First-principles data

At the r2SCAN meta-GGA level, trigonal FeCu3Al6 [P3m1] shows a unit cell volume of 143.2 Å³ and a number of atoms in the cell of 10.